Calculated properties

Formula	Space group	Method	Remark	Result	measured
Cu3Zn2Ga8	No. 10	r²SCAN	-	E_hull 83 meV/atom; energy of cohesion 2.86 eV/atom; N(EF) 0.28 per eV per atom; band value of the electronic specific heat coefficient 8.6 mJ/(mol K²); crystallographic density Dx 7.00 g/cm3	-
amorphous 29.9In2O3·27.6Ga2O3·42.5SnO2	-	r2SCAN+rVV10	a learned potential made the glass	lattice vibrational entropy at 300 K 2.47 k_B per atom; zero-point energy 66.5 meV/atom	-
YW4B	Pmmn	PET-MAD, harmonic, at constant volume, on a structure that the potential relaxed and DFT didn't	-	harmonic phonon heat capacity at 298 K calculated with a machine-learned potential 133.2 J/(mol K)	-
In3SbTe2	No. 139	r2SCAN+rVV10	-	E_hull 51 meV/atom; energy of cohesion 2.93 eV/atom; N(EF) 0.29 per eV per atom; band value of the electronic specific heat coefficient 4.14 mJ/(mol K²); crystallographic density Dx 6.93 g/cm3; DFT+SOC formation energy -0.305 eV/atom	-
gamma-BiB3O6	-	r²SCAN	-	CV at 50 K 19 J/(mol K); CV at 100 K 44 J/(mol K); CV at 200 K 93 J/(mol K); CV at 298 K 135 J/(mol K); CV at 600 K 203 J/(mol K); CV at 1000 K 230 J/(mol K)	BiB3O6 (C2): heat capacity 169 J/(mol K) (323 K)
BaP	No. 61	r2SCAN+rVV10	-	CV at 50 K 20.2 J/(mol K); CV at 100 K 35.0 J/(mol K); CV at 200 K 44.4 J/(mol K); CV at 298 K 47.0 J/(mol K); CV at 600 K 49.2 J/(mol K); CV at 1000 K 49.6 J/(mol K)	-
Ba2ScZrSe6	No. 225	r2SCAN+rVV10	-	E_hull 112 meV/atom; energy of cohesion 4.95 eV/atom; N(EF) 0.36 per eV per atom; band value of the electronic specific heat coefficient 8.4 mJ/(mol K²); crystallographic density Dx 5.17 g/cm3	-
Ba2Cu3O5	Immm	r²SCAN	-	S_vib at 50 K 23 J/(mol K); S_vib at 100 K 80 J/(mol K); S_vib at 200 K 187 J/(mol K); S_vib at 298 K 269 J/(mol K); S_vib at 600 K 431 J/(mol K); S_vib at 1000 K 555 J/(mol K)	-